Computed values

optB88-vdW gives Pb2SbTe2Se (space group Pm) a volume of the unit cell (12 atoms) of 423.7 Å³.

DFT-r2SCAN gives Sn2GeSi5 (space group P3m1) a volume of the conventional unit cell of 191.0 Å³, a number of formula units Z of 1 and a volume per atom of 23.88 Å³.

r2SCAN+D3(BJ) predicts that HfSTe (space group P3m1) has a unit cell volume of 237.5 Å³ and a number of formula units Z of 3.

DFT-r2SCAN gives KScHf2O6 (space group Imm2) a unit cell volume of 254.5 Å³ and a number of formula units Z of 2.

PET-OMat-S+D3(BJ) (machine-learned potential) gives FeWCl7 (space group P1) a unit-cell volume of 445.8 Å³ and a number of formula units Z of 2.

DFT-r2SCAN gives ScRu3Ge (space group Fm-3m) a unit-cell volume of 1842 Å³ and a number of atoms in the cell of 120.

DFT-HSE06 predicts that Sc2W3O12 (space group Pbcn) has a unit cell volume of 1267 Å³ and a number of formula units Z of 4.

r2SCAN+rVV10 predicts that CsRbPuCl4 (space group I4mm) has a unit cell volume (14 atoms) of 509.9 Å³ and a volume per atom of 36.42 Å³.

PET-OMat-S (machine-learned potential) gives dichromium nitride (Cr2N) (space group Pbcn) a volume of the unit cell (Z = 4) of 115.3 Å³ and a volume per atom of 9.610 Å³.

r2SCAN+U predicts that Y5V2O12 (space group P-1) has a unit cell volume (19 atoms) of 241.9 Å³ and a volume per atom of 12.73 Å³.

PET-OMat-S (machine-learned potential) gives InAl2PAs2 (space group Cm) a volume of the conventional unit cell of 291.9 Å³ and a number of atoms in the cell of 12.

r2SCAN+SOC predicts that K4TlInCl6 (space group C2/m) has a unit cell volume of 761.5 Å³ and a number of atoms in the cell of 24.

r2SCAN+rVV10 gives Cs2CdSnPo4 (space group I-42m) a volume of the unit cell of 655.8 Å³ and a number of formula units Z of 2.

r2SCAN+rVV10 predicts that ZrMoNi2Ge4 (space group P4mm) has a unit cell volume of 119.8 Å³, a number of formula units Z of 1 and a volume per atom of 14.97 Å³.

DFT-PBEsol predicts that La2NiAlO6 (space group P4/mmm) has a cell volume V (10 atoms) of 107.9 Å³.

MACE-MPA-0 (machine-learned potential) predicts that SiGe3O8 (space group P-4m2) has a unit cell volume of 242.8 Å³ and a number of atoms in the cell of 12.